Ba3SiO5 in I4/mcm, no. 140; r2SCAN meta-GGA; Fröhlich-model mass m* of valence-band holes 2.1 m_0; Frohlich mass (electron) 2.3 m_0